Computed values

Q: What does SOGGA give for ScPd6Sb (space group P4/mmm)?
A: The unit cell volume (Z = 1) is 122.9 Å³.

Task: estimate the SevenNet-0 (machine-learned potential) result for barium orthogermanate (space group Ama2).
Answer: unit cell volume 524.2 Å³ and number of formula units Z 4

Task: estimate the PBE result for Si2CGe (space group R3m).
Answer: volume of the conventional unit cell (hexagonal axes, 12 atoms) 186.2 Å³

Q: What does rev-vdW-DF2 give for Tl2Hg3Te4 (space group C2/c)?
A: The unit cell volume is 1175 Å³, the number of formula units Z is 4 and the volume per atom is 32.64 Å³.

Task: estimate the r2SCAN+rVV10 result for Cd2Sn2SbP3 (space group C2).
Answer: conventional cell volume 436.2 Å³ and number of atoms in the cell 16

Task: estimate the r²SCAN result for Ti3Ni2Zn (space group P4/mmm).
Answer: conventional cell volume (6 atoms) 83.94 Å³ and volume per atom 13.99 Å³

Q: What does HSE06+D3 give for NaLiIn2Te4 (space group I-4)?
A: The unit cell volume (16 atoms) is 535.7 Å³ and the volume per atom is 33.48 Å³.

Task: estimate the r²SCAN result for ZrSbO4 (space group P-1).
Answer: unit cell volume 308.4 Å³ and number of formula units Z 4

Q: What does PBEsol give for TiTaMoSi6 (space group P2)?
A: The cell volume V is 124.1 Å³, the number of atoms in the cell is 9 and the volume per atom is 13.79 Å³.

Q: What does MACE-MPA-0 (machine-learned potential) give for SiGe2C (space group R3m)?
A: The unit cell volume (hexagonal axes, 12 atoms) is 191.5 Å³.

Q: What does r²SCAN give for ZrRu2O5 (space group Pmn2_1)?
A: The cell volume is 931.2 Å³ and the number of atoms in the cell is 80.

Q: What does r²SCAN give for Ta3Fe2 (space group P4/mmm)?
A: The volume of the conventional unit cell is 151.9 Å³, the number of atoms in the cell is 10 and the volume per atom is 15.19 Å³.